Calculated properties

When La4Co3FeO12 [P-1] is calculated with HSE06 hybrid DFT, the theoretical band-gap energy is 2.33 eV.
We ran HSE06 hybrid DFT on ZrTaAu8 [Cmmm] and found that its theoretical band-gap energy is 0.00 eV.
We ran HISS on Ni4AgPdSn8 [C2/m] (-1% equibiaxial strain in (001)) and found that its theoretical band-gap energy is 0.00 eV.
When CsLaCdS3 [Cmcm] is calculated with WC, the theoretical band-gap energy is 2.47 eV.
When CrAu2 [Pnma] is calculated with HSE06 hybrid DFT (remark: not the ground state), the theoretical band-gap energy is 0.00 eV.
When MgCdZn2O4 [P3m1] is calculated with HSE06 hybrid DFT, the theoretical band-gap energy is 1.91 eV.
We ran HSE06 hybrid DFT on ScPtPd2 [P4/mmm] and found that its theoretical band-gap energy is 0.00 eV.
We ran HSE06 hybrid DFT on Al2CS [R-3m] and found that its theoretical band-gap energy is 3.36 eV.